Computed values

PrInO3 perovskite, V_In defect, growth conditions giving the lowest defect formation energy; r2SCAN with HSE06 band edges (remark: further charges may be stable); formation energy with Fermi level at valence band top (charge +1) 4.34 eV; formation energy with Fermi level at valence band top (charge 0) 5.64 eV; formation energy with Fermi level at valence band top (charge -1) 6.80 eV; formation energy with Fermi level at valence band top (charge -2) 7.66 eV; formation energy with Fermi level at valence band top (charge -3) 8.96 eV
Hg3Se2Cl2 (I2_13), Cl_i defect, growth conditions giving the lowest defect formation energy; r2SCAN+rVV10 with HSE06 band edges; formation energy with Fermi level at valence band top (charge +1) -0.17 eV; formation energy with Fermi level at valence band top (charge -1) 4.03 eV
2H-MoS2 (P63/mmc), F on S's site, in the growth that favours it most; r2SCAN+rVV10 with HSE06 band edges; formation energy with Fermi level at valence band top (charge +1) 0.67 eV; formation energy with Fermi level at valence band top (charge 0) 1.40 eV; formation energy with Fermi level at valence band top (charge -1) 2.77 eV
Zr3O3N2 (Cm), N_O defect, 2a site at x = 0.55, y = 0, z = 0.01, growth conditions giving the lowest defect formation energy; r2SCAN with HSE06 band edges (remark: further charges may be stable); formation energy with Fermi level at valence band top (charge -1) 2.21 eV
corundum-type Mg4Ta2O9, Ta_i defect, growth conditions giving the lowest defect formation energy; r2SCAN with HSE06 band edges (remark: further charges may be stable); formation energy with Fermi level at valence band top (charge -1) 11.54 eV
LiTa3O8 (C2/c), O vacancy, site 8f at 0.15 0.05 0.06, in the growth that favours it most; r2SCAN with HSE06 band edges (remark: further charges may be stable); formation energy with Fermi level at valence band top (charge +2) -5.92 eV; formation energy with Fermi level at valence band top (charge +1) -2.10 eV; formation energy with Fermi level at valence band top (charge 0) 1.87 eV
K2NiF4-type Ca2SiO4 (I4/mmm), V_Ca defect, growth conditions giving the lowest defect formation energy; r2SCAN with HSE06 band edges; formation energy with Fermi level at valence band top (charge +2) 3.34 eV; formation energy with Fermi level at valence band top (charge +1) 3.42 eV; formation energy with Fermi level at valence band top (charge -1) 4.55 eV; formation energy with Fermi level at valence band top (charge -2) 5.92 eV
paratellurite (TeO2), Li_i defect, growth conditions giving the lowest defect formation energy; r2SCAN with HSE06 band edges; formation energy with Fermi level at valence band top (charge +1) -1.13 eV